Computed values

GGA-PBEsol gives Sn2BO3Br (space group P321) a lowest q = 0 optical phonon frequency ν_opt (minus sign if imaginary) of 67.36 1/cm, a mean high-frequency relative permittivity of 5.179, an average κL at 300 K of 1.184 W m⁻¹ K⁻¹, a basal-plane (⊥ c) lattice thermal conductivity at T = 300 K of 1.356 W m⁻¹ K⁻¹, a lattice thermal conductivity in the c direction at 300 K of 0.839 W m⁻¹ K⁻¹ and a directionally averaged lattice thermal conductivity at 300 K without isotope scattering of 1.220 W m⁻¹ K⁻¹. GGA-PBEsol gives WIr4Al5 intermetallic (space group No. 123) a lowest q = 0 optical phonon frequency ν_opt (minus sign if imaginary) of 66.21 1/cm.